Simulation summary

Task: estimate the r2SCAN+U result for alluaudite-type AgNi3H2P3O12.
Answer: unit-cell volume 844.2 Å³ and number of formula units Z 4

Task: estimate the CHGNet 0.3.0 (machine-learned potential) result for chalcopyrite ZnGeP2 in I-42d.
Answer: unit cell volume (Z = 4) 330.6 Å³

Q: What does r2SCAN+rVV10 give for DyNd in No. 160?
A: The unit cell volume (hexagonal axes) is 599.6 Å³ and the number of atoms in the cell is 18.

Task: estimate the GGA-PBEsol result for AlIn3As3Sb in No. 160.
Answer: volume of the unit cell (hexagonal axes) 680.7 Å³, number of formula units Z 3 and volume per atom 28.36 Å³

Q: What does r²SCAN give for Co9NbTa2 in No. 166?
A: The conventional cell volume (hexagonal axes) is 427.0 Å³ and the number of atoms in the cell is 36.

Q: What does r²SCAN give for Mo6Mg3Rb2O16 in No. 164?
A: The cell volume V is 351.3 Å³ and the number of formula units Z is 1.

Task: estimate the MS2 result for HfGe in No. 63.
Answer: unit-cell volume 141.9 Å³ and number of formula units Z 4

Task: estimate the r²SCAN result for In5GaCa in No. 123.
Answer: conventional cell volume (7 atoms) 180.1 Å³